Simulation summary

crystal; symmetry; system; theory; remark; result
Mg4Sr4Ba; I4/mmm; -; TM; doubtful; density of states within about 0.2 eV of the Fermi level 1.095 states/eV per atom
SrCu4Al2; I4/mcm; -; r2SCAN; -; "unscreened plasma energy of free electrons 5.14 eV; least unscreened plasma energy over polarisations 4.63 eV; lowest plasmon 2.03 eV; width of clear window above plasmon 0.00 eV; plasmonic quality −ε1/ε2 at 633 nm 0.61; sunlight absorbed by an opaque piece 34 %"
CoMnScP2; I-4m2; -; r2SCAN; -; "quadrupole coupling size (Mn) 0.891 MHz; highest NQR line (Mn) 0.267 MHz; field gradient Vzz (Co) -0.56 ×10²¹ V/m²; field gradient's asymmetry (Co) 0.00; quadrupole coupling size (Co) 5.64 MHz; highest NQR line (Co) 1.21 MHz"
Sr3Ni2Si3; Cmcm; -; r2SCAN; -; resistivity times mean free path along worst axis 68.4 ×10⁻¹⁶ Ω m²
ScAgSe2; P3m1; -; r2SCAN; -; bulk modulus 63 GPa
MgCd3O4; Cmmm; at 300 K; r2SCAN; -; "lattice thermal conductivity (a) 5.3 W/(m K); lattice thermal conductivity (b) 5.2 W/(m K); lattice thermal conductivity (c) 5.6 W/(m K)"
PdKF6; R-3m; -; r2SCAN; -; "wavelength (dip in reflectance) 570 nm; reflectance (dip in reflectance) 3 %"
In4MgCaS8; R3m; -; r2SCAN; -; distance to the next valence band 0.05 eV